First-principles data

GGA-PBEsol gives ScCu3Ga2 in P63/mmc, no. 194 a volume of the unit cell of 170.0 Å³ and a number of formula units Z of 2.
GGA-PBEsol predicts that Hf4CuGa in P4/mcc, no. 124 has a volume of the unit cell of 222.6 Å³, a number of atoms in the cell of 12 and a volume per atom of 18.55 Å³.